Simulation summary

r²SCAN with spin–orbit coupling run on Al5C3N (P63mc), p-type carriers (remark: The undoped crystal's own electrons and holes change the coefficient by 10 μV/K or more up to 10¹⁸ per cm³ at 900 K, and the second set's often at heavier doping and lower temperature too. Those values hang on the gap, and on giving electrons and holes the same relaxation time. r2SCAN usually makes a gap too narrow. HSE06 gives these bands a gap of 1.62 eV) finished: 600 K Seebeck coefficient when doped to 1e+18 carriers per cubic centimeter = 723 μV K⁻¹, 600 K Seebeck coefficient when doped to 1e+19 carriers per cubic centimeter = 525 μV K⁻¹, 600 K Seebeck coefficient when doped to 1e+20 carriers per cubic centimeter = 326 μV K⁻¹, 600 K Seebeck coefficient when doped to 1e+21 carriers per cubic centimeter = 124 μV K⁻¹
SevenNet-0 (machine-learned potential) run on Fe6ZnGe (P4/mmm), -1.6% biaxial strain in the (001) plane (remark: without LO-TO splitting) finished: maximum zone-center phonon frequency (no LO-TO splitting) = 226 1/cm
r²SCAN run on Y2IrGa (P4/mmm) finished: ρλ product along the least favorable axis = 14.6 ×10⁻¹⁶ Ω m²
r²SCAN run on WTi3Si3Ge (Pm) finished: heat of formation = -0.33 eV atom⁻¹
r²SCAN run on FeAlB (Cmcm) finished: magnetic moment = 0.49 μB per atom
r²SCAN run on Ca4ScIn5 (P4/mmm) finished: real part ε_1 of the complex permittivity for 633 nm light = -6.3, imaginary permittivity ε″ at 633 nm = 18
r²SCAN+rVV10 with HSE06 band edges run on ScPSe3S (P-1), N replacing Se, Wyckoff position 2i (0.12, 0.54, 0.79), at the chemical potential limit that most favours the defect finished: energy of formation for net charge +1 with the electron chemical potential at the VBM = 1.51 eV, energy of formation for net charge 0 with the electron chemical potential at the VBM = 1.94 eV, energy of formation for net charge -1 with the electron chemical potential at the VBM = 2.58 eV
r²SCAN run on Ca2IrCu3 (R-3m) finished: small-sphere absorption in water over the 400–700 nm range = 18 μm²/μm³, small-sphere absorption in water over the 700–1350 nm range = 5.5 μm²/μm³
r²SCAN+U run on sarcopside-type Co3(PO4)2 (P21/c) finished: μ_0M = 0.24 T
r²SCAN with HSE06 band edges run on ekanite (Ca2ThSi8O20), Th on the Ca site, at the chemical potential limit most favorable to the defect (remark: further charges may be stable) finished: energy of formation for net charge +2 with the electron chemical potential at the VBM = -6.84 eV, energy of formation for net charge +1 with the electron chemical potential at the VBM = -1.47 eV, energy of formation for net charge 0 with the electron chemical potential at the VBM = 4.89 eV
r²SCAN+U run on TmFeO3 (P63cm) finished: ab-plane hole mass = 5.0 m_e, hole mass parallel to the c-axis = 2.6 m_e
r²SCAN run on Y6Ga2S (P21/c) finished: average atomic basin volume of yttrium from Bader analysis = 22.9 Å3, average atomic basin volume of gallium from Bader analysis = 39.7 Å3, average atomic basin volume of sulfur from Bader analysis = 26.7 Å3
r²SCAN run on YMgAlS4 (Imma), at a temperature of 300 K finished: phonon thermal conductivity (κ_ph) = 6.6 W/(m·K), κ_lat without phonon-isotope scattering = 6.6 W/(m·K), κ_L at 100 nm grain size = 3.5 W/(m·K), lattice heat diffusivity = 3.8 mm²/s, constant-volume heat capacity = 1.72 MJ/(m³ K), heat-capacity-weighted anharmonic phonon linewidth as a percentage of frequency = 1.8
r²SCAN run on Ti4NiSb2 (I4/mcm) (remark: metallic, and in good metals electrons carry most of the heat) finished: bulk modulus divided by modulus of rigidity = 1.62, longitudinal acoustic velocity = 5.28 km s⁻¹, shear sound velocity = 3.07 km s⁻¹, v_m = 3.41 km s⁻¹, Debye temperature (Θ_D) = 384 K, glass limit of κ_lat = 0.91 W/(m·K)
PBE run on Pr4Ni13B4 (Cmmm) finished: heat of formation = -0.31 eV atom⁻¹
r²SCAN run on Eu4MgC3P2 (Pnma) finished: density = 6.17 g/cm^3, ΔE vs. competing phases = 50 meV/atom, cohesive energy = 4.73 eV atom⁻¹, DOS at E_F = 0.21 per eV per atom